Simulation summary

compound, space group, case, functional, remark, result
LaTiTaO6 (lanthanum titanium tantalum oxide), "Pna2_1, no. 33", -, DFT (r2SCAN), without LO-TO splitting, highest optical phonon frequency at Γ 853 cm⁻¹
Nb5Ga2As (niobium gallium arsenide), "I4/mcm, no. 140", -, DFT (r2SCAN), -, absorptive part of the interband relative permittivity at 0.5 eV 83; absorptive part of the interband relative permittivity at 0.75 eV 53; absorptive part of the interband relative permittivity at 1 eV 38; absorptive part of the interband relative permittivity at 1.25 eV 32; absorptive part of the interband relative permittivity at 1.5 eV 27; absorptive part of the interband relative permittivity at 2 eV 21
CsLiGa2S4, I-4, -, DFT (r2SCAN), -, softest optical mode frequency at q = 0 (negative if unstable) -53.64 cm⁻¹; direction-averaged optical dielectric constant 4.526; directionally averaged long-wavelength refractive index 2.127; birefringence (ne − no) -0.051
intermetallic La2Pd4AgSn3, "P-4m2, no. 115", -, DFT (r2SCAN), -, worst-axis resistivity scaling figure of merit ρ0 × λ 24.6 ×10⁻¹⁶ Ω m²
TlSrSBr, "R3m, no. 160", -, r2SCAN+rVV10, -, shortest Sr–S distance 2.93 angstrom; shortest Tl–S distance 3.06 angstrom; shortest Sr–Br distance 3.10 angstrom
GaSeI, "Pca2_1, no. 29", -, r2SCAN+rVV10 shifted to the HSE06 gap, -, refractive index n (λ → ∞) 2.35; high-frequency relative permittivity 5.51; refractive index at a wavelength of 589 nm 2.50; optical birefringence (λ → ∞) 0.094; 589 nm birefringence 0.107; Vd 10
Ca2Pd6P (calcium palladium phosphide), "C2/m, no. 12", -, DFT (r2SCAN), -, electric field gradient Vzz at Ca 0.71 ×10²¹ V/m²; Ca quadrupolar asymmetry parameter ηQ 0.60; magnitude of the Ca quadrupole coupling constant 0.702 MHz; highest-frequency Ca NQR line 0.145 MHz; electric field gradient Vzz at P -3.38 ×10²¹ V/m²; P quadrupolar asymmetry parameter ηQ 0.60
intermetallic CoNiPt2, "P-6m2, no. 187", -, DFT-PBEsol, -, volume 13.1 Å³ per atom
P-3m1 CaZn2As2(0001) on R-3c Al2O3(0001), -, -, r2SCAN+rVV10 with HSE06 band edges, -, valence band discontinuity ΔEv (positive if higher in CaZn2As2) 3.34 eV; conduction band discontinuity ΔEc (positive if higher in CaZn2As2) -3.64 eV
amorphous Co65P19Ta16, -, -, DFT (r2SCAN), a learned potential made the glass, mass per unit volume 10.3 g/cm3
Na2ScF5 (sodium scandium fluoride), "Cmcm, no. 63", -, DFT (r2SCAN), -, E_above_hull 29 meV atom⁻¹; E_coh per atom 4.94 eV/atom; theoretical density 2.48 g/cm3
N, "P6_3/mmc, no. 194", at p = 1.5 GPa, HSE06+D3, -, electron band mass 1.34 m₀
Sr4Hf3ZrO12 (strontium hafnium zirconium oxide), "P-1, no. 2", -, DFT (r2SCAN), -, stiffness coefficient c11 281 GPa; stiffness coefficient c12 115 GPa; stiffness coefficient c13 103 GPa; stiffness coefficient c22 285 GPa; stiffness coefficient c23 90.4 GPa; stiffness coefficient c33 301 GPa
palladium (111)–polar orthorhombic hafnia-type hafnium oxide (210) interface, -, -, r2SCAN+rVV10, this method failed a lab check: a work of adhesion's change between two substrates, interface separation energy 1.49 J m⁻²; metal–substrate work of adhesion Wa (not exceeding 2σ_metal) 1.49 J m⁻²; contact angle 102 °
intermetallic Sr3Au2Ga4(001) surface, "C2/m, no. 12", d_slab = 16.9 Å, DFT-PBEsol, -, surface energy σ 0.53 J m⁻²
intermetallic MnFe6Ga, "P-6m2, no. 187", -, DFT (r2SCAN), -, average Mn Bader charge 0.45 e; average Fe Bader charge -0.06 e; average Ga Bader charge -0.07 e